Ca3MgMnO6 (R-3c) by hybrid DFT (HSE06) -> maximum absolute site-projected moment within Mn spheres 2.61 μB
MnSO4 (manganese sulphate) (Pnma) by hybrid DFT (HSE06) -> maximum absolute site-projected moment within Mn spheres 4.23 μB; vs experimental value: MnSO4 (CrVO4 type): ordered moment 4.8 μB (for Mn, neutron diffraction)
MnOF (P41212) by hybrid DFT (HSE06) -> maximum absolute site-projected moment within Mn spheres 3.38 μB
AgPd(CO3)2 (P-1) by hybrid DFT (HSE06) -> maximum absolute site-projected moment within Pd spheres 0.61 μB
TlCrMo2O8 (P-3m1) by hybrid DFT (HSE06) -> maximum absolute site-projected moment within Cr spheres 2.40 μB
TlCrVCl6 (P-31c) by hybrid DFT (HSE06) -> maximum absolute site-projected moment within Cr spheres 2.81 μB, maximum absolute site-projected moment within V spheres 2.48 μB
Cr(SO4)2Cl (C2/m) by hybrid DFT (HSE06) -> maximum absolute site-projected moment within Cr spheres 2.15 μB, maximum absolute site-projected moment within Cl spheres 1.08 μB, maximum absolute site-projected moment within O spheres 0.10 μB
NaNpO2(AsO4) (P-1) by hybrid DFT (HSE06) -> maximum absolute site-projected moment within Np spheres 0.82 μB
IrWTe4 (Cm) by hybrid DFT (HSE06) -> maximum absolute site-projected moment within W spheres 0.64 μB
K3CuCd2F9 (C2/m) by hybrid DFT (HSE06) -> maximum absolute site-projected moment within Cu spheres 0.83 μB
Ba2InZrO6 (P4/mmm) by hybrid DFT (HSE06) -> maximum absolute site-projected moment within O spheres 0.27 μB
RbMnHfF7 (Cmcm) by hybrid DFT (HSE06) -> maximum absolute site-projected moment within Mn spheres 4.32 μB
NiRhAsO6 (P-31c) by hybrid DFT (HSE06) -> maximum absolute site-projected moment within Ni spheres 1.71 μB, maximum absolute site-projected moment within Rh spheres 0.68 μB, maximum absolute site-projected moment within O spheres 0.15 μB
TlCoScF6 (C2/m) by hybrid DFT (HSE06) -> maximum absolute site-projected moment within Co spheres 2.63 μB
Na2AgMnCl6 (P1) by hybrid DFT (HSE06) -> maximum absolute site-projected moment within Mn spheres 4.21 μB, maximum absolute site-projected moment within Ag spheres 0.23 μB
Li3Ni2Co2O8 (P-1) by hybrid DFT (HSE06) -> maximum absolute site-projected moment within Ni spheres 1.24 μB, maximum absolute site-projected moment within Co spheres 0.97 μB, maximum absolute site-projected moment within O spheres 0.14 μB
K2TaWO6 (Fm-3m) by hybrid DFT (HSE06) -> maximum absolute site-projected moment within W spheres 0.23 μB
GaTiF6 (P-1) by hybrid DFT (HSE06) -> maximum absolute site-projected moment within Ti spheres 0.73 μB
Cs3TlCr2Br9 (P-3m1) by hybrid DFT (HSE06) -> maximum absolute site-projected moment within Cr spheres 3.32 μB
MnFeNb4O12 (P21) by hybrid DFT (HSE06) -> maximum absolute site-projected moment within Mn spheres 4.21 μB, maximum absolute site-projected moment within Fe spheres 3.47 μB
NiSn(SO4)2 (C2/m) by hybrid DFT (HSE06) -> maximum absolute site-projected moment within Ni spheres 1.75 μB
Ba2CaGaTe5 (Cmc21) by hybrid DFT (HSE06) -> maximum absolute site-projected moment within Te spheres 0.35 μB
Ba2CuMnAl2F14 (C2/c) by hybrid DFT (HSE06) -> maximum absolute site-projected moment within Mn spheres 4.30 μB, maximum absolute site-projected moment within Cu spheres 0.83 μB
CoGa2IrO8 (Cmmm) by hybrid DFT (HSE06) -> maximum absolute site-projected moment within Co spheres 0.82 μB, maximum absolute site-projected moment within Ir spheres 0.33 μB, maximum absolute site-projected moment within O spheres 0.11 μB